Calculated properties

## Cs3RbNi2O4 (Amm2)
PBEsol results
remark: another spin order may be lower
total spin moment: 4.0 μB/formula unit

## As2Sn2Te5 (P-3m1, no. 164)
r²SCAN+rVV10 results
total spin moment: 0.00 μB/formula unit

## CdSe (Fm-3m)
r²SCAN+rVV10 results
total spin moment: 0.00 μB/formula unit

## HfSSe5V2 (P3m1, no. 156)
PBEsol results
remark: another spin order may be lower
total spin moment: 2.09 μB/formula unit

## Pr4Cu2Te3 (C2/m)
r2SCAN results
remark: 4f moments left out
total spin moment: 0.00 μB/formula unit

## KMg2O24Si8V4 (C2/m, no. 12)
r2SCAN results
total spin moment: 0.00 μB/formula unit

## NaAl5P4Te2 (I-4m2)
r2SCAN results
total spin moment: 0.00 μB/formula unit

## VWN2Se2 (P4/mmm)
PBE results
remark: another spin order may be lower
total spin moment: 1.12 μB/formula unit